Computed values

r2SCAN gives orthorhombic LaFeO3 (Pnma) a conventional cell volume (Z = 4) of 242.8 Å³.
r2SCAN+rVV10 gives ZrPt₂Se₄ (I4₁/a) a conventional cell volume of 577.6 Å³ and a number of atoms in the cell of 28.
PBEsol gives FeMn₂V₃ (P3̄m1) a conventional cell volume of 68.22 Å³ and a number of formula units Z of 1.
HSE06 predicts that Au₂Hf (P6/mmm) has a conventional cell volume (3 atoms) of 55.11 Å³.
r2SCAN gives GaCsH₄ (F4̄3m) a conventional cell volume (24 atoms) of 491.3 Å³ and a volume per atom of 20.47 Å³.
PBE gives RhBaGe₃ (I4mm) a conventional cell volume of 216.4 Å³, a number of atoms in the cell of 10 and a volume per atom of 21.64 Å³.
rigid-ion Morse (force field) gives Ba2SrTi3O9 (Cmm2) (remark: doubtful) a conventional cell volume (Z = 2) of 377.2 Å³ and a volume per atom of 12.57 Å³.
PBEsol predicts that spinel Cu₂GeO₄ (I4₁/amd) has a conventional cell volume of 304.9 Å³ and a number of atoms in the cell of 28.
HSE12s predicts that Rh₃Sc₂Ca (P4/mmm) has a conventional cell volume (6 atoms) of 105.0 Å³.
r2SCAN+U gives BaCd2CoF8 (P2/m) a conventional cell volume (Z = 1) of 179.5 Å³.
PBEsol gives CsLi₂AsI₆ (R3̄) a conventional cell volume (hexagonal axes, 30 atoms) of 1232 Å³.
GAM gives TiAl5 (Cm) a conventional cell volume (12 atoms) of 185.9 Å³.
PBE predicts that NiCoIrSi₆ (I4mm) has a conventional cell volume of 250.4 Å³ and a number of atoms in the cell of 18.
mBEEF gives CaSr₄S₅ (I4/mmm) a conventional cell volume of 545.4 Å³ and a number of formula units Z of 2.
PBE predicts that RhFe₆Dy₄Ge₆ (Im3̄m) has a conventional cell volume of 552.8 Å³ and a number of atoms in the cell of 34.
r2SCAN gives potassium hexafluoroniobate (Fm3̄m) a conventional cell volume (Z = 4) of 745.4 Å³.
r2SCAN gives AlCaH (P4/nmm) a conventional cell volume of 117.5 Å³, a number of atoms in the cell of 6 and a volume per atom of 19.59 Å³.
vdW-DF3-opt2 gives CsScSe₂O₆ (Pnma) a conventional cell volume (40 atoms) of 677.6 Å³ and a volume per atom of 16.94 Å³.
PBE gives LuAlLa₂O₆ (Pm) a conventional cell volume of 152.1 Å³, a number of atoms in the cell of 10 and a volume per atom of 15.21 Å³.
r2SCAN gives Fr2RbF3 (Immm) a conventional cell volume (Z = 2) of 323.8 Å³.
TM gives GaPS₂Se₂ (C2) a conventional cell volume of 283.3 Å³ and a number of formula units Z of 2.
PBE predicts that B4AlSb2As3 (Imm2) has a conventional cell volume of 350.6 Å³ and a number of atoms in the cell of 20.
LDA predicts that sodium tetrabromogallate (Cmcm) has a conventional cell volume (24 atoms) of 733.3 Å³.
HSE06 predicts that RbCs₃OBr₂ (Immm) has a conventional cell volume of 588.9 Å³, a number of formula units Z of 2 and a volume per atom of 42.06 Å³.
PBE+D3(BJ) predicts that HfTeS2 (P21/m) has a conventional cell volume of 175.6 Å³ and a number of formula units Z of 2.
TM gives GaSbO4 (F-43m) a conventional cell volume of 607.6 Å³ and a number of formula units Z of 4.
MACE-MPA-0 (machine-learned potential) predicts that CsRbCaClI3 (Imm2) has a conventional cell volume of 651.2 Å³ and a number of formula units Z of 2.
HSE06+D3 gives TiPb₁₈SiO₂₂ (I4) a conventional cell volume of 1477 Å³, a number of formula units Z of 2 and a volume per atom of 17.58 Å³.
PBE gives CuMgP (Pnma) a conventional cell volume (12 atoms) of 179.8 Å³.
PBEsol gives Sr₃In₃Si₂TaO₁₄ (P321) a conventional cell volume of 329.3 Å³ and a number of atoms in the cell of 23.
rVV10 gives MgSn₂Cd₃S₆ (P4mm) a conventional cell volume of 308.6 Å³ and a number of formula units Z of 1.
LDA gives GaInSeTe (Ima2) a conventional cell volume (16 atoms) of 415.3 Å³ and a volume per atom of 25.95 Å³.